## SrMo0.65W0.35O4 in I41/a, random solid solution
HSE06 results
conduction band edge near k = (0.36, 0.54, 0) relative to the VBM: 5.57 eV

## Bi0.75Lu0.25VO4 in I41/amd, random solid solution
HSE06 results
energy gap to the conduction band edge at the Γ point: 4.18 eV